Crystal  Symmetry  Method  Result
AlCu  P-1, #2  DFT (PBE)  conventional cell volume (Z = 5) 141.9 Å³; volume per atom 14.19 Å³
PdCo3Ge2Si2  Pm  DFT (PBEsol)  unit cell volume 102.5 Å³; number of atoms in the cell 8; volume per atom 12.82 Å³